{"formula": "La₂GeWO₈", "sg": "I-4, tetragonal", "xc": "r²SCAN", "strongest Raman line [cm-1]": 932, "strongest Raman line percent of area": 37, "strongest Raman line efficiency [×10⁻⁹ per cm per sr]": 370, "total Raman efficiency [×10⁻⁹ per cm per sr]": 1000, "mean electronic permittivity": 4.14}
{"formula": "MgAg₂GeO₄", "sg": "I-4, tetragonal", "xc": "r²SCAN", "strongest Raman line [cm-1]": 403, "strongest Raman line percent of area": 40, "strongest Raman line efficiency [×10⁻⁹ per cm per sr]": 250, "total Raman efficiency [×10⁻⁹ per cm per sr]": 640, "mean electronic permittivity": 4.13}
{"formula": "spinel Rh₂MgO₄", "xc": "r²SCAN", "strongest Raman line [cm-1]": 473, "strongest Raman line percent of area": 45, "strongest Raman line efficiency [×10⁻⁹ per cm per sr]": 650, "total Raman efficiency [×10⁻⁹ per cm per sr]": 1500, "mean electronic permittivity": 6.06}
{"formula": "YScO₃ (yttrium orthoscandate)", "sg": "Ibca, orthorhombic", "xc": "r²SCAN", "strongest Raman line [cm-1]": 406, "strongest Raman line percent of area": 15, "strongest Raman line efficiency [×10⁻⁹ per cm per sr]": 51, "total Raman efficiency [×10⁻⁹ per cm per sr]": 340, "mean electronic permittivity": 4.02}
{"formula": "intermetallic Nb₂RuPdSn₂", "sg": "I-42d, tetragonal", "xc": "r²SCAN", "strongest Raman line [cm-1]": 183, "strongest Raman line percent of area": 29, "strongest Raman line efficiency [×10⁻⁹ per cm per sr]": 9700, "total Raman efficiency [×10⁻⁹ per cm per sr]": 33000, "mean electronic permittivity": 23.98}
{"formula": "Cd3BeS4", "sg": "P-43m", "xc": "r²SCAN", "strongest Raman line [cm-1]": 88, "strongest Raman line percent of area": 46, "strongest Raman line efficiency [×10⁻⁹ per cm per sr]": 570, "total Raman efficiency [×10⁻⁹ per cm per sr]": 1200, "mean electronic permittivity": 5.42}
{"formula": "calcium aluminum telluride CaAl₂Te₄", "sg": "P4/nbm, tetragonal", "xc": "r²SCAN+rVV10 and r²SCAN", "strongest Raman line [cm-1]": 150, "strongest Raman line percent of area": 51, "strongest Raman line efficiency [×10⁻⁹ per cm per sr]": 6000, "total Raman efficiency [×10⁻⁹ per cm per sr]": 12000, "mean electronic permittivity": 7.15}
{"formula": "ZnS (zinc(II) sulfide)", "sg": "P6₃mc, hexagonal", "xc": "r²SCAN", "strongest Raman line [cm-1]": 274, "strongest Raman line percent of area": 40, "strongest Raman line efficiency [×10⁻⁹ per cm per sr]": 15, "total Raman efficiency [×10⁻⁹ per cm per sr]": 37, "mean electronic permittivity": 5.43, "experiment": "ZnS (cubic, F-43m): electronic permittivity 5.13"}
{"formula": "potassium zinc arsenide KZnAs", "sg": "P-6m2, hexagonal", "xc": "r²SCAN+rVV10 and r²SCAN", "strongest Raman line [cm-1]": 248, "strongest Raman line percent of area": 85, "strongest Raman line efficiency [×10⁻⁹ per cm per sr]": 4400, "total Raman efficiency [×10⁻⁹ per cm per sr]": 5200, "mean electronic permittivity": 8.24}
{"formula": "strontium magnesium nickel hydride SrMgNiH₄", "sg": "P2₁3, cubic", "xc": "r²SCAN", "strongest Raman line [cm-1]": 515, "strongest Raman line percent of area": 22, "strongest Raman line efficiency [×10⁻⁹ per cm per sr]": 1500, "total Raman efficiency [×10⁻⁹ per cm per sr]": 6600, "mean electronic permittivity": 6.35}
{"formula": "intermetallic Ni₂MnAl", "sg": "Fm-3m, cubic", "xc": "r²SCAN", "strongest Raman line [cm-1]": 192}
{"formula": "hexagonal lithium potassium sulphate", "xc": "r²SCAN", "strongest Raman line [cm-1]": 1008, "strongest Raman line percent of area": 55, "strongest Raman line efficiency [×10⁻⁹ per cm per sr]": 55, "total Raman efficiency [×10⁻⁹ per cm per sr]": 99, "mean electronic permittivity": 2.19}